Computed values

Calculations on Nb2In5 in P4/mbm with DFT-PBEsol yield a unit cell volume of 295.2 Å³ and a number of formula units Z of 2. With PET-OMat-S (machine-learned potential), we obtain for MgPt4AgSb in P4/mmm a unit cell volume (7 atoms) of 123.9 Å³. Calculations on Cd3S5SeZn3 in P1 with DFT-r2SCAN yield a unit cell volume (12 atoms) of 274.4 Å³. Calculations on Ga4SnO8 in C2/m with DFT-r2SCAN yield a unit cell volume (Z = 2) of 300.3 Å³. With r²SCAN+rVV10, we obtain for LiPbMgCl5 in C2/c a unit cell volume (32 atoms) of 750.1 Å³ and a volume per atom of 23.44 Å³. Calculations on Li4Eu2InSb in R-3m with DFT-r2SCAN yield a unit cell volume (hexagonal axes, Z = 3) of 526.1 Å³. Calculations on MnNi4Al in Cmcm with DFT-PBE yield a unit cell volume of 277.2 Å³, a number of formula units Z of 4 and a volume per atom of 11.55 Å³. Calculations on antiperovskite CGaNi3 with DFT-HSE06 yield a unit cell volume of 52.16 Å³ and a number of formula units Z of 1. Calculations on MoO2V in R-3m with DFT-r2SCAN yield a unit cell volume (hexagonal axes) of 127.2 Å³, a number of formula units Z of 3 and a volume per atom of 10.60 Å³. With OFR2, we obtain for BaNaN in I4mm a unit cell volume (6 atoms) of 118.6 Å³ and a volume per atom of 19.76 Å³. Calculations on AlS3Sr2 in P21 with DFT-r2SCAN yield a unit cell volume of 1271 Å³ and a number of atoms in the cell of 48. Calculations on Ni7PtSi8 in Cm with DFT-PBE yield a unit cell volume of 404.5 Å³, a number of atoms in the cell of 32 and a volume per atom of 12.64 Å³. Calculations on Br6CaCsSb in P312 with DFT-PBEsol yield a unit cell volume (9 atoms) of 370.6 Å³ and a volume per atom of 41.17 Å³. Calculations on BrCl3Zn2 in P-6m2 with PBEsol+D3(BJ) yield a unit cell volume (6 atoms) of 147.6 Å³. Calculations on BiF6Sr in Cmme with DFT-PBEsol yield a unit cell volume (Z = 4) of 478.4 Å³. With DFT (LDA), we obtain for KAgRbIrH6 in F-43m a unit cell volume (40 atoms) of 505.2 Å³ and a volume per atom of 12.63 Å³. With SevenNet-0 (machine-learned potential), we obtain for Hf2N6Ti3V in Cm a unit cell volume of 246.6 Å³ and a number of atoms in the cell of 24. Calculations on Mg5Rh6Bi in Cmmm with DFT-PBEsol yield a unit cell volume (Z = 2) of 364.2 Å³. With DFT-r2SCAN, we obtain for PtAg6 in R-3m a unit cell volume (hexagonal axes) of 357.4 Å³, a number of atoms in the cell of 21 and a volume per atom of 17.02 Å³. Calculations on Hg5Se4Te in I-4m2 with PET-OMat-S (machine-learned potential) yield a unit cell volume (20 atoms) of 640.3 Å³ and a volume per atom of 32.02 Å³. Calculations on Ga4InP2Sb3 in Imm2 with PET-MAD-S 1.6+D3(BJ) (machine-learned potential) yield a unit cell volume of 516.3 Å³, a number of atoms in the cell of 20 and a volume per atom of 25.81 Å³. Calculations on Cd5ClHS5 in Pmn21 with r²SCAN+rVV10 yield a unit cell volume (Z = 2) of 573.6 Å³ and a volume per atom of 23.90 Å³. With DFT-r2SCAN, we obtain for Ba2P2O7 in P1 a unit cell volume of 167.9 Å³ and a number of atoms in the cell of 11. Calculations on trigonal Te in P3221 with DFT (LDA) yield a unit cell volume of 94.02 Å³ and a number of atoms in the cell of 3.